Simulation summary

Q: What does HSE06 give for trigonal AgC2N3 (space group P3_121)?
A: The electronic permittivity is 3.61, the refractive index is 1.90, the birefringence is 0.604, the reflectance below the gap is 0.096 and the electronic polarisability is 8.89 Å³ per formula unit.